First-principles data

With r2SCAN, we obtain for the Ti-Mo compound TiMo2 (space group I4/mmm, #139) a volume of the conventional unit cell (6 atoms) of 94.21 Å³ and a volume per atom of 15.70 Å³.
With PBE, we obtain for Pd (space group Fm-3m) a conventional cell volume (4 atoms) of 61.25 Å³.
Calculations on MgSeS (space group R3m, #160) with HSE06+D3 yield a cell volume V (hexagonal axes, Z = 3) of 193.7 Å³.
Calculations on Ti5WRu4 (space group P4/mmm) with MACE-MPA-0 (machine-learned potential) yield a unit cell volume (Z = 1) of 148.5 Å³ and a volume per atom of 14.85 Å³.
With r²SCAN+rVV10, we obtain for MoReTe4 (space group P-6m2) (remark: doubtful: the cell isn't fully relaxed) a unit-cell volume (6 atoms) of 156.7 Å³ and a volume per atom of 26.12 Å³.
Calculations on the silver copper bromide AgCuBr2 (space group R-3m, #166) with GFN1-xTB (tight binding) yield a unit cell volume (hexagonal axes, Z = 3) of 268.3 Å³ and a volume per atom of 22.36 Å³.
With LDA, we obtain for Rh a cell volume V of 53.09 Å³ and a number of atoms in the cell of 4.
Calculations on the lanthanum yttrium scandium oxide LaYSc2O6 (space group P3m1, #156) with PBE yield a conventional cell volume of 133.6 Å³, a number of atoms in the cell of 10 and a volume per atom of 13.36 Å³.
With LDA, we obtain for NbCl3Br (space group C2/m, #12) a unit cell volume (Z = 4) of 448.8 Å³.
With r2SCAN, we obtain for Ag2HgSiTeSe3 (space group Pmn2_1, #31) a unit cell volume (16 atoms) of 433.7 Å³.
With PBEsol, we obtain for the Ba-Zn-Ga compound Ba8ZnGa2 (space group C2/m, #12) a volume of the conventional unit cell of 878.4 Å³ and a number of formula units Z of 2.
With r2SCAN, we obtain for the tantalum germanide TaGe (space group F-43m, #216) a volume of the unit cell of 196.6 Å³ and a number of atoms in the cell of 8.
Calculations on the Ho-Pt compound HoPt (space group Cmcm, #63) with r2SCAN yield a unit cell volume of 172.0 Å³ and a number of atoms in the cell of 8.
Calculations on Ti6Al3C2N (space group Cm, #8) with r²SCAN+D3(BJ) yield a cell volume V of 320.7 Å³ and a number of formula units Z of 2.
Calculations on BiSeBr (space group P21/m) with LDA yield a volume of the conventional unit cell (6 atoms) of 183.3 Å³.
Calculations on the Nd-Y-Fe-Al compound NdYFe2Al2 (space group Amm2, #38) with PBE yield a unit cell volume of 451.2 Å³, a number of formula units Z of 4 and a volume per atom of 18.80 Å³.
With PBEsol, we obtain for SbGa3P2As2 (space group Cm, #8) a unit cell volume of 348.6 Å³ and a number of formula units Z of 2.
Calculations on La3Ag3Al2 (space group Pm) with r2SCAN yield a volume of the unit cell of 809.6 Å³ and a number of atoms in the cell of 32.
Calculations on Cu2SnTeS2 (space group Cmc2_1, #36) with r²SCAN+rVV10 yield a volume of the conventional unit cell of 533.3 Å³ and a number of formula units Z of 4.
Calculations on LaPtCuIn5 (space group Imm2) with r2SCAN yield a unit cell volume of 362.7 Å³, a number of atoms in the cell of 16 and a volume per atom of 22.67 Å³.
With PET-MAD-S 1.6 (machine-learned potential), we obtain for the yttrium cobalt bismuth antimonide Y6CoBiSb (space group P-6, #174) a volume of the conventional unit cell (Z = 1) of 245.4 Å³ and a volume per atom of 27.27 Å³.
Calculations on the Ru-Pt-Zn compound RuPt2Zn (space group P4/mmm, #123) with optB88-vdW yield a cell volume (4 atoms) of 59.25 Å³.
With PBEsol, we obtain for AlNbO4 (space group Pbcn) a cell volume of 240.5 Å³ and a number of atoms in the cell of 24.
With r2SCAN, we obtain for the Ta-Os compound TaOs (space group Pm-3m, #221) a volume of the conventional unit cell (2 atoms) of 31.84 Å³ and a volume per atom of 15.92 Å³.